Cr4Ru8Be3Sn (space group Pm-3m, cubic) by DFT-LDA => unit cell volume 193.3 Å³, number of atoms in the cell 16
NbZrCN (space group R3m, rhombohedral) by DFT (PBEsol) => unit cell volume (hexagonal axes) 137.7 Å³, number of formula units Z 3, volume per atom 11.47 Å³
TeIBr (space group P21/m, monoclinic) by optB86b-vdW => cell volume V (Z = 2) 209.2 Å³
AlPt (space group P4/mmm, tetragonal) by HSE06 hybrid DFT => cell volume (Z = 1) 28.81 Å³